Calculated properties

Within PET-OMAD-S (machine-learned potential), PtAg3 (#123) is found to have a lowest optical phonon at the zone centre (negative if imaginary) of 75.20 cm⁻¹, a mean linear thermal expansion coefficient at 300 K of 13.27 10⁻⁶/K, a mean Grüneisen parameter at 300 K of 2.252, a heat capacity at constant pressure at 300 K of 99.40 J/(mol K) and an entropy at 298.15 K of 161.16 J/(mol K). Within PBEsol, Li2PdIn (F-43m) is found to have a lowest optical phonon at the zone centre (negative if imaginary) of 144.3 cm⁻¹, a mean linear thermal expansion coefficient at 300 K of 17.56 10⁻⁶/K, a mean Grüneisen parameter at 300 K of 1.498, a heat capacity at constant pressure at 300 K of 92.80 J/(mol K) and an entropy at 298.15 K of 124.48 J/(mol K). Within PET-OMAD-S (machine-learned potential), MoB2 (Pmmn) is found to have a lowest optical phonon at the zone centre (negative if imaginary) of 186.1 cm⁻¹, a mean linear thermal expansion coefficient at 300 K of 4.879 10⁻⁶/K, a mean Grüneisen parameter at 300 K of 1.365, a heat capacity at constant pressure at 300 K of 48.78 J/(mol K) and an entropy at 298.15 K of 37.47 J/(mol K). As measured, MoB2 (phase not stated) has a linear thermal expansion coefficient of 7.7 10⁻⁶/K. M-type LuTaO4 (#15) was studied in r²SCAN, where its lowest optical phonon at the zone centre (negative if imaginary) equals 101.7 cm⁻¹, its mean linear thermal expansion coefficient at 300 K equals 6.782 10⁻⁶/K, its mean Grüneisen parameter at 300 K equals 1.334, its heat capacity at constant pressure at 300 K equals 114.30 J/(mol K) and its entropy at 298.15 K equals 120.06 J/(mol K). MgYPdRh (#216) was studied in r²SCAN, where its lowest optical phonon at the zone centre (negative if imaginary) equals 113.7 cm⁻¹, its mean linear thermal expansion coefficient at 300 K equals 12.79 10⁻⁶/K, its mean Grüneisen parameter at 300 K equals 1.878, its heat capacity at constant pressure at 300 K equals 98.28 J/(mol K) and its entropy at 298.15 K equals 146.96 J/(mol K). Within PBEsol, NbMo2 (#69) is found to have a lowest optical phonon at the zone centre (negative if imaginary) of 149.6 cm⁻¹, a mean linear thermal expansion coefficient at 300 K of 5.207 10⁻⁶/K, a mean Grüneisen parameter at 300 K of 1.584, a heat capacity at constant pressure at 300 K of 71.04 J/(mol K) and an entropy at 298.15 K of 85.59 J/(mol K). Within PBEsol, W3Mo (Pm-3n) is found to have a lowest optical phonon at the zone centre (negative if imaginary) of 98.68 cm⁻¹, a mean linear thermal expansion coefficient at 300 K of 4.402 10⁻⁶/K, a mean Grüneisen parameter at 300 K of 1.636, a heat capacity at constant pressure at 300 K of 96.16 J/(mol K) and an entropy at 298.15 K of 131.96 J/(mol K). Within PET-OMAD-S (machine-learned potential), BaAg2S2 (#164) is found to have a lowest optical phonon at the zone centre (negative if imaginary) of 54.27 cm⁻¹, a mean linear thermal expansion coefficient at 300 K of 22.34 10⁻⁶/K, a thermal expansion coefficient across the c axis at 300 K of 22.29 10⁻⁶/K, a thermal expansion coefficient along the c axis at 300 K of 22.43 10⁻⁶/K, a mean Grüneisen parameter at 300 K of 2.288 and a heat capacity at constant pressure at 300 K of 125.20 J/(mol K).